Simulation summary

Task: estimate the DFT (PBEsol) result for LuPt2Si [Pnma].
Answer: unit cell volume (16 atoms) 264.6 Å³ and volume per atom 16.54 Å³

Q: What does PET-OMAD-S (machine-learned potential) give for orthorhombic Ge7Si [Amm2]?
A: The unit cell volume is 358.0 Å³ and the number of formula units Z is 2.